{"compound": "orthorhombic Ir6Zn5Si", "space_group": "Immm, orthorhombic", "method": "r2SCAN meta-GGA", "intensity reflection coefficient at 450 nm [%]": 46, "intensity reflection coefficient at 550 nm [%]": 43, "intensity reflection coefficient at 633 nm [%]": 40, "intensity reflection coefficient at 650 nm [%]": 40}
{"compound": "orthorhombic Ni4IrZn3", "space_group": "Pmma, orthorhombic", "method": "r2SCAN meta-GGA", "nickel 3d occupation number per atom": 9.0, "normalized first moment of the occupied Ni 3d projected density of states about E_F [eV]": -1.83, "iridium 5d occupation number per atom": 8.2, "normalized first moment of the occupied Ir 5d projected density of states about E_F [eV]": -3.30, "zinc 3d occupation number per atom": 10, "normalized first moment of the occupied Zn 3d projected density of states about E_F [eV]": -7.50}
{"compound": "a-Ge16Sb48Te16Se20", "method": "r2SCAN with HSE06's shift", "remark": "a learned potential made the glass", "n(1550 nm)": 5.046}
{"compound": "monoclinic SrCaMgSi2O7", "space_group": "P2_1, monoclinic", "system": "temperature: 300 K", "method": "r2SCAN meta-GGA", "cubic anharmonicity of the forces at classical thermal amplitudes as a percentage of the harmonic term": 14, "4ph percentage of the scattering rate of heat-carrying modes": 17, "percentage contribution of tunneling to thermal conductivity": 48}
{"compound": "MgAl2HfO6", "space_group": "R3", "system": "on the lattice of MgGa2HfO6", "method": "MACE-MPA-0 (machine-learned potential)", "wavenumber of the lowest-lying optical phonon at the Brillouin zone centre (negative if imaginary) [cm^-1]": 153.6}
{"compound": "CoPd2Se4", "space_group": "Imma", "method": "r2SCAN meta-GGA", "DOS at E_F [per eV per atom]": 0.41}
{"compound": "orthorhombic CsZnScTe3", "space_group": "Cmcm, orthorhombic", "method": "r2SCAN+rVV10", "E above hull [meV/atom]": 0.0, "E_coh per atom [eV per atom]": 3.56, "crystallographic density D_x [g/cm³]": 5.19, "spin-orbit-corrected formation energy per atom [eV per atom]": -1.192}
{"compound": "orthorhombic LaMoN3", "space_group": "Ama2, orthorhombic", "method": "HSE06 hybrid DFT", "calculated band gap [eV]": 1.84}
{"compound": "rhombohedral SnGeO3", "space_group": "R-3, rhombohedral", "method": "ensemble Monte Carlo (on r2SCAN's valleys corrected by HSE06)", "remark": "with couplings borrowed from higher states", "longitudinal electron mobility (∥ E, Monte Carlo) [cm²/(V s)]": 33, "electron ⟨E⟩ at 100 kV/cm [eV]": 0.043, "average electron velocity over the first 50 nm at 100 kV/cm [10⁷ cm/s]": 0.28, "electron drift velocity under an applied field of 100 kV/cm [10⁷ cm/s]": 0.28}
{"compound": "cubic MgLaAgIn", "space_group": "F-43m, cubic", "system": "Pb-for-In substitution, site fraction 1/8", "method": "r2SCAN meta-GGA", "lattice parameter along the a axis [angstrom]": 7.378, "mean distance between the dopant and its 8 nearest neighbours [angstrom]": 3.216, "volume change per atom [%]": 0.474}
{"compound": "orthorhombic strontium scandate", "space_group": "Pnma, orthorhombic", "system": "Cl-for-O substitution, 4c site (0.29, 0.25, 0.84), most favorable growth conditions for this defect", "method": "r2SCAN with HSE06 band edges", "remark": "further charges may be stable", "defect formation energy ΔH_D,q (q = +1, E_F = E_V) [eV]": -1.71, "defect formation energy ΔH_D,q (q = 0, E_F = E_V) [eV]": 2.90}
{"compound": "rhombohedral Pd3In2Se2", "space_group": "R-3m, rhombohedral", "method": "r2SCAN meta-GGA", "maximum ρλ over the transport axes [×10⁻¹⁶ Ω m²]": 26.7}